{"formula": "Au₃Si", "sg": "Pm3̄m, no. 221", "xc": "DFT (r2SCAN)", "density [g/cm^3]": 15.02, "mean nearest-neighbour distance [Å]": 2.892, "length of lattice vector a [Å]": 4.090, "average Au-site bond length (12 nearest neighbors) [Å]": 2.892}